First-principles data

We ran r²SCAN+rVV10 with HSE06 band edges on the TaSi2(10-10)/RuTe2(110) interface (remark: this method failed a lab check: a barrier's change between two metals on one substrate) and found that its n-type barrier height is -0.15 eV and its p-type barrier height is 0.85 eV.

When the Mo5Ge3(110)/cubic HfO2(110) interface is calculated with r²SCAN+rVV10 with HSE06 band edges (remark: this method failed a lab check: a barrier's change between two metals on one substrate), the n-type barrier height is 1.76 eV and the p-type barrier height is 3.67 eV.